| formula | space group | theory | remark | net magnetic moment [μB/formula unit] |
|---|---|---|---|---|
| La2CoNi7Zn2 | P-6m2 | PBEsol | another spin order may be lower | 1.80 |